Q: What does B3LYP give for monazite EuPO₄?
A: The calculated smallest valence-to-conduction band separation at the same k-point is 2.76 eV.

Task: estimate the HSE06 result for pyrite-type CdS₂.
Answer: calculated smallest valence-to-conduction band separation at the same k-point 2.50 eV

Q: What does HSE06 give for C₈H₁₈Cd₂Cl₄N₂O₆ (space group P2₁/c, monoclinic)?
A: The calculated smallest valence-to-conduction band separation at the same k-point is 5.75 eV and the calculated band gap including spin-orbit coupling is 5.75 eV.

Q: What does HSE06 give for RaSeO₃ (space group P2₁/m, monoclinic)?
A: The calculated smallest valence-to-conduction band separation at the same k-point is 5.40 eV, the calculated band gap including spin-orbit coupling is 5.39 eV and the calculated minimum direct band gap with spin-orbit coupling is 5.39 eV.